DFT results

## AgVF6 (R-3)
LAK results
conventional cell volume (hexagonal axes): 322.3 Å³
number of formula units Z: 3

## NbInO3 (R-3)
r²SCAN results
cell volume V (hexagonal axes, 30 atoms): 530.1 Å³
volume per atom: 17.67 Å³

## Pb5Ge2Si5 (P3m1)
PET-OMat-S (machine-learned potential) results
conventional cell volume: 334.1 Å³
number of formula units Z: 1

## SnSc2GeO7 (Cm)
rigid-ion Morse (force field) results
remark: doubtful: it relaxed to a cell whose proportions differ from the given one's by over 8%
unit cell volume (22 atoms): 306.1 Å³